Simulation summary

1. rhombohedral SrAl2Sb2O7 (space group R32, rhombohedral): the Bethe-Salpeter equation (on r2SCAN's bands) lowest singlet exciton binding energy from the Bethe–Salpeter equation 0.942 eV, singlet–triplet energy gap ΔE_ST 684.2 meV, oscillator strength f of the lowest-energy bright exciton, maximized over light polarization 7.92 per nm³, total oscillator strength f_tot of the first bright exciton 5.28 per nm³, energy difference ΔE between the first non-dark singlet state and the lowest singlet state 0.000 meV, splitting between the lowest singlet and the lowest bright exciton 0.000 meV
2. cubic Sr2Al3O6 (space group I-43m, cubic), gap: G0W0: the Bethe-Salpeter equation (on r2SCAN's bands) lowest singlet exciton binding energy from the Bethe–Salpeter equation 0.282 eV, offset of the lowest optically bright exciton above S_1 0.000 meV, energy difference ΔE between the first non-dark singlet state and the lowest singlet state 0.000 meV, total oscillator strength f_tot of the first bright exciton 2.88 per nm³, oscillator strength f of the lowest-energy bright exciton, maximized over light polarization 2.9 per nm³, singlet–triplet energy gap ΔE_ST 645.2 meV